Crystal	Symmetry	Case	Theory	Outward relaxation of surface Cd atoms relative to the slab center [Å]
cubic Cd3BeSe4	P-43m	(100) slab, terminated by a half-occupied layer of Cd, with 2 Se beneath	r²SCAN+rVV10	-1.27